Calculated properties

Calculations on BaSr3Pt2 in C2/m, monoclinic with r2SCAN+rVV10 yield a ρλ product along the least favorable axis of 46.5 ×10⁻¹⁶ Ω m². Calculations on a (100) slab of GeSiB2As4O13 in P2_1, monoclinic with DFT (r2SCAN) (remark: may be polar) yield a surface formation energy of 0.59 J/m2. Calculations on LiBaF4 in P-1, triclinic with DFT (r2SCAN) yield an electron effective mass mn* (density of states) of 8.2 m0, an effective density of states in the conduction band at 300 K of 5.9e+20 per cm³, a gap to the next-higher conduction band in the same spin channel of 0.07 eV, a mh of 16 m0, a density-of-states mass md* for holes of 17 m0 and a VB effective density of states at 300 K of 1.8e+21 per cm³. Calculations on Ru2Ir in Cm with DFT (r2SCAN) yield an unscreened free-carrier plasma energy ħω_p of 7.85 eV, a lowest principal unscreened plasma frequency of 7.30 eV, a lowest volume plasmon energy Ep of 10.84 eV, a total solar absorptance of an opaque surface of 28 %, a VLT (10 nm film) of 6 % and a hyperbolic bandwidth of 0.00 eV. With r2SCAN+rVV10, we obtain for C10H6Ag2N10O6 in C2/c, monoclinic an effective mass of electrons of 8.10 m0. With DFT (r2SCAN), we obtain for Pb2SiO4 in P-1, triclinic a r2SCAN Eg w/o SOC of 3.02 eV. Calculations on a (001) slab of Zr2MoSi6 in C222, orthorhombic (slab thickness = 20.0 Å) with PET-OMat-S (machine-learned potential) yield a surface formation energy of 1.35 J/m2. With hybrid DFT (HSE06), we obtain for CsAgS in P6_3/mmc, hexagonal a ΔEf of -0.72 eV/atom. With r2SCAN+rVV10, we obtain for Ti5P2Te4 in R-3m, rhombohedral an elastic constant C11 of 151 GPa, an elastic constant C12 of 39.1 GPa, an elastic constant C13 of 33.1 GPa, an elastic constant C33 of 76.6 GPa, an elastic constant C44 of 26.1 GPa and an elastic constant C14 of 6.3 GPa. Calculations on trigonal TiTe2(0001) deposited on rhombohedral ZnPdF6(0001) with r2SCAN+rVV10 with HSE06 band edges (remark: this method failed a lab check: a barrier's change between two metals on one substrate) yield an electron Schottky barrier of 0.435 eV and a hole Schottky barrier of 3.47 eV. With DFT (r2SCAN), we obtain for Ru2RhAl3 in Cmmm, orthorhombic an elastic constant C44 of 133 GPa, an elastic constant C55 of 132 GPa and an elastic constant C66 of 111 GPa. With r2SCAN+rVV10, we obtain for cubic NdB6(111)/orthorhombic Ag3Sn(100) an interfacial work of separation of 1.37 J/m2, a shortest distance across the interface of 2.50 Å and a contact potential difference Φ(NdB6) − Φ(Ag3Sn) of -0.557 eV. Calculations on P-1 HfZrO4(001) [baddeleyite (001)] on R-3m BaSiF6(10-10) with r2SCAN+rVV10 yield an interfacial work of separation of 0.67 J/m2, a shortest distance across the interface of 2.28 Å and an interfacial dipole energy of 0.97 eV. With r2SCAN+U, we obtain for CrP3O9 in P21/c a ΔEf of -2.43 eV/atom. Calculations on C5H11N3S in P21/c with r2SCAN+rVV10 yield an electric field gradient Vzz at S of 21.6 ×10²¹ V/m², an EFG asymmetry parameter η at the S site of 0.56, a S NQCC (absolute value) of 36.2 MHz and a highest NQR transition frequency for S of 19.0 MHz. With DFT (r2SCAN), we obtain for CdO in Fm-3m, cubic a number of electrons in occupied 4d states per Cd atom of 9.9, a normalized first moment of the occupied Cd 4d projected density of states about the VBM of -6.77 eV, a number of electrons in occupied 2p states per O atom of 5.3 and a normalized first moment of the occupied O 2p projected density of states about the VBM of -2.15 eV. With DFT (r2SCAN), we obtain for CaTaB4 in Pbam, orthorhombic a shear modulus G of 153 GPa and a Young's modulus of 360 GPa. Calculations on BaY2O4 in Pnma, orthorhombic with DFT (r2SCAN) yield a max. phonon frequency of 583 cm⁻¹, a maximum longitudinal phonon frequency at the Gamma point of 583 cm⁻¹, a mean vibrational frequency of 275 cm⁻¹, a Debye temperature ΘD based on the mean phonon frequency ⟨ω⟩ of 527 K, a widest gap in the phonon density of states of 23 cm⁻¹ and an E_ZPE of 51.1 meV atom⁻¹. Calculations on monoclinic Ta2O5(110) on a cubic BaO(100) substrate with r2SCAN+rVV10 with HSE06 band edges yield a VBM of Ta2O5 relative to BaO of -0.92 eV and a CBM of Ta2O5 relative to BaO of 0.54 eV. With DFT (r2SCAN), we obtain for MgIrSb in Pnma a density of states at the Fermi energy including spin-orbit interaction of 0.39 per eV per atom. With GFN1-xTB (tight binding), we obtain for SiGe4C in P3m1, trigonal (remark: without LO-TO splitting) an ω_max(Γ) of 525 cm⁻¹. With DFT (r2SCAN), we obtain for P3Cl14Br in I4/m an effective mass of electrons of 0.83 m0. Calculations on LaYSb in P4/nmm with DFT (r2SCAN) yield a cell volume per atom of 31.4 Å³/atom. Calculations on Rb2BaPbSb2 in Pmc2_1, orthorhombic with r2SCAN+rVV10 yield an average QTAIM charge of Rb of 0.71 e, an average QTAIM charge of Ba of 1.28 e, an average QTAIM charge of Pb of -0.02 e and an average QTAIM charge of Sb of -1.34 e. With DFT (r2SCAN), we obtain for Ga5P2Sb3 in R3m, rhombohedral a cell volume per atom of 25.3 Å³/atom. Calculations on non-crystalline S-As-Ag (37 at.% As and 5 at.% Ag, balance S) with r2SCAN+rVV10 (remark: a learned potential made the glass) yield a ρ of 3.43 g/cm³. With r2SCAN+rVV10, we obtain for P63/mmc C(0001) on Fddd RuGa2(010) a shortest distance across the interface of 3.24 Å and an interfacial dipole energy of -0.908 eV. With hybrid DFT (HSE06), we obtain for NbWS2Te2 in P-6m2 a computed band gap of 0.00 eV. Calculations on demartinite (K2SiF6) with DFT (r2SCAN) yield a potassium phonon band centre of 125 cm⁻¹, a silicon phonon band centre of 566 cm⁻¹ and a fluorine phonon band centre of 342 cm⁻¹. Calculations on CaMg2As2 in P-3m1, trigonal with the RPA on formation and cohesion (on r2SCAN's orbitals) yield a cohesive energy in the random-phase approximation of 3.09 eV/atom. Calculations on Ta2TiV2N5 in P3m1, trigonal with WC yield a computed band gap of 0.00 eV. Calculations on Ag2CuPO4 in Cc with r2SCAN+rVV10 yield a computed band gap of 0.88 eV.